First-principles data

r²SCAN+U predicts that monoclinic Co<sub>2</sub>Na<sub>3</sub>SbO<sub>6</sub> in #12 has a net spin moment of 0.5 μ_B/atom.

PET-OMat-S+D3(BJ) (machine-learned potential) predicts that tetragonal Al<sub>3</sub>In<sub>2</sub>N<sub>5</sub> in #119 has a lowest q = 0 optical phonon frequency ν<sub>opt</sub> (minus sign if imaginary) of 86.45 cm⁻¹.

r²SCAN predicts that orthorhombic In<sub>3</sub>Zn<sub>8</sub>La<sub>3</sub> in #71 has a DOS at E<sub>F</sub> of 0.43 per eV per atom.

r²SCAN+rVV10 gives the (01-18) surface of CdInAsS in R3m (ending in CdInAsS over CdInAsS, from the bulk band edges) an E<sub>vac</sub> − E<sub>VBM</sub> of 5.4 eV.

GGA-PBEsol predicts that Co2PdNi2 in I4/mmm has an incompressibility of 224 GPa.

HSE06 + SOC gives rock-salt germanium telluride a density of states effective mass for electrons of 0.29 m₀, an effective density of states in the conduction band at room temperature of 4e+18 per cm³, a hole mass of 0.038 m₀, a hole density-of-states effective mass of 0.16 m₀ and a N<sub>V</sub> (300 K) of 1.7e+18 per cm³. Experiment gives GeTe (R3m) a hole mass of 0.3 m_e (2e+20 carriers per cm³, density-of-states).

r²SCAN+U shifted to the HSE06 gap gives monoclinic MoVBaO<sub>6</sub> in #5 a static index of refraction (electronic only) of 2.16, a clamped-ion dielectric permittivity ε(∞) of 4.65, a real part of the complex refractive index at 589 nm of 2.30, a birefringence Δn at long wavelengths of 0.255, a birefringence at 589 nm of 0.340 and a direct absorption edge (α = 1 μm⁻¹) of 2.65 eV.

PET-MAD-S 1.6 (machine-learned potential) gives CaAu2SiS4 in I222 (remark: without LO-TO splitting) an ω<sub>max</sub>(Γ) of 497 cm⁻¹.

r²SCAN+rVV10 gives monoclinic C<sub>2</sub>H<sub>3</sub>BF<sub>4</sub>LiN in #14 a heat of formation of -1.6 eV per atom.

HSE12s predicts that tetragonal SnMoW in #139 has a theoretical electronic band gap of 0.0 eV.

r²SCAN predicts that hexagonal Bi<sub>4</sub>Rh<sub>6</sub>Sr in #187 has a N(E<sub>F</sub>) with SOC of 0.51 per eV per atom.

r²SCAN predicts that tetragonal Pt<sub>2</sub>VNb in #123 has a calculated density of 14.68 g cm⁻³, an average distance from each atom to its closest neighbor of 2.739 Å, a unit cell dimension a of 3.874 Å, a c-axis length of 4.026 Å and a mean distance d<sub>avg</sub> of the 12 nearest atoms from the V site of 2.775 Å.

DSH predicts that tetragonal Rb<sub>2</sub>H<sub>2</sub>S in #139 has a theoretical E<sub>g</sub>^dir of 5.619 eV.

r²SCAN with HSE06 band edges predicts that a native selenium interstitial in trigonal Zn<sub>2</sub>SeS in #156 has a (0/+) CTL above the VBM of 0.48 eV, a (0/+) CTL below the CBM of 2.18 eV, a (2-/0) CTL above the VBM of 2.43 eV and a (2-/0) CTL below the CBM of 0.23 eV.

PBEsol0 gives rhombohedral PtN<sub>2</sub>O<sub>2</sub> in #166 (+3% isotropic strain within the (0001) plane) a theoretical E<sub>g</sub>^dir of 4.346 eV.

HSE gives a europium substitutional on tantalum in a-O<sub>71.43</sub>Ta<sub>28.57</sub> (remark: this method missed its lab check; a learned potential made the glass; only 2 of 6 sites gave a value) a spread (1σ) across sites of the vertical defect level above E<sub>v</sub> for charge -2 to -1 of 0.18 eV.

Boltzmann equation in r²SCAN predicts that zinc-blende boron phosphide in #216 has a proportion of κ<sub>L</sub> due to wave-like phonon tunnelling at room temperature (Boltzmann equation, r2SCAN) of 0.11 %, a κ<sub>L</sub> anisotropy (max/min) at room temperature from the r²SCAN phonon BTE of 1.00, a smallest eigenvalue of the κ<sub>L</sub> tensor at room temperature (r2SCAN-BTE) of 470.27 W/m·K, an average phonon linewidth-to-frequency ratio at room temperature from the Boltzmann transport equation with r2SCAN of 0.15 % and a lattice thermal conductivity (κ<sub>xx</sub> + κ<sub>yy</sub> + κ<sub>zz</sub>)/3 at room temperature in r2SCAN of 470.3 W/m·K. When it is measured, the thermal conductivity is 4.6 W/(cm K), or 460 W/(m K) (zincblende).

r²SCAN+U+rVV10 gives tetragonal MoCs<sub>2</sub>I<sub>5</sub>Br in #107 an atomic volume of 40 A^3/atom.

r²SCAN gives monoclinic RuLiO<sub>3</sub> in #15 an average surface energy of the equilibrium crystal shape of 0.54 J/m², an area fraction of the dominant facet family in the Wulff shape of 59 %, a flatness of the minimum-surface-energy crystal shape of 3.62, an elongation of the crystal's equilibrium form of 1.03, a Wulff shape sphericity Ψ of 0.71 and a ΔE<sub>f</sub> (5 nm particle) of -1.393 eV per atom.

r²SCAN gives Fr2ThO3 in C2/m an E<sub>hull</sub> of 34 meV atom⁻¹, a calculated density of 8.59 g cm⁻³ and a DFT+SOC formation energy of -2.609 eV per atom.

r²SCAN+rVV10 gives monoclinic NpSe<sub>2</sub>Cl<sub>2</sub> in #12 an in-plane effective electron mass m*<sub>e</sub>,∥ of 6.1 m₀, a density of states effective mass for electrons of 6.8 m₀, an effective density of states in the conduction band at room temperature of 4.4e+20 per cm³, an energy of the next same-spin conduction band above the lowest conduction band of 0.05 eV, a hole mass of 4.0 m₀ and an in-plane hole mass of 6.6 m₀.

HSE06 + SOC gives holes in Bi2Sn4Se7 in C2/m a maximum PF/τ at room temperature of 10 ×10¹⁰ W/(m K² s), a maximum PF/τ at 600 K of 10 ×10¹⁰ W/(m K² s) and a maximum PF/τ at 900 K of 16 ×10¹⁰ W/(m K² s).

r²SCAN shifted to the HSE06 gap gives hexagonal ReCaBaN<sub>3</sub> in #194 a refractive index for 589 nm light polarised normal to the c axis of 2.38 and a refractive index n<sub>c</sub> at 589 nm of 2.29.

r²SCAN+D3(BJ)-ATM gives Bi2Se2ICl in Cm a theoretical electronic band gap of 1.6 eV.